Calculated properties

Compound, Space group, Theory, V/N [A^3/atom]
Mg2Ir2AgZn5, P4/mbm, r²SCAN, 16.1